Simulation summary

- SrAgSb in P63/mmc: DFT-r2SCAN lowest ω_opt(Γ) (< 0 if imaginary) 41.70 1/cm